{"compound": "CrKSe", "space_group": "P4/nmm, No. 129", "system": "start: HSE06", "method": "G0W0@HSE06", "splitting of the conduction edge between the spins by G0W0 from HSE06 [eV]": 0.00, "splitting of the valence edge between the spins by G0W0 from HSE06 [eV]": 0.00}